First-principles data

At the TM level, Ga2SiSe [#122] (remark: doubtful: the cell isn't fully relaxed) shows a unit cell volume of 367.2 Å³ and a number of atoms in the cell of 16.
According to r2SCAN meta-GGA, MgZrIr4Zn2 [P4/mmm] has a volume of the conventional unit cell (8 atoms) of 118.7 Å³.
At the r2SCAN meta-GGA level, Ga15CrSi16O48 [#8] shows a unit cell volume (160 atoms) of 1830 Å³.
At the DFT-LDA level, Mg4Sn3 [#71] shows a volume of the conventional unit cell (14 atoms) of 320.3 Å³ and a volume per atom of 22.88 Å³.
At the PET-OMAD-S (machine-learned potential) level, TiSn3S4Te2Se2 [#12] shows a volume of the conventional unit cell of 602.9 Å³, a number of formula units Z of 2 and a volume per atom of 25.12 Å³.
At the GGA-PBE level, SnGeSi8 [#160] shows a unit cell volume (hexagonal axes) of 662.3 Å³, a number of formula units Z of 3 and a volume per atom of 22.08 Å³.
At the SOGGA level, Ta2GaSi [#194] shows a unit-cell volume of 135.9 Å³, a number of formula units Z of 2 and a volume per atom of 16.99 Å³.
At the GGA-PBEsol level, LiMoPO [#51] shows a conventional cell volume of 112.4 Å³ and a number of formula units Z of 2.
At the optPBE-vdW level, FeCdGa5 [#40] shows a volume of the conventional unit cell of 477.1 Å³ and a number of formula units Z of 4.
According to MACE-MPA-0+D3(BJ) (machine-learned potential), SiAsS [#2] has a unit cell volume of 139.8 Å³ and a number of atoms in the cell of 6.
According to GGA-PBEsol, CaPd2As2 [I4/mmm] has a conventional cell volume of 186.4 Å³ and a number of atoms in the cell of 10.
According to HSE06 hybrid DFT, Co4PtNi [#25] has a unit cell volume (Z = 1) of 75.07 Å³ and a volume per atom of 12.51 Å³.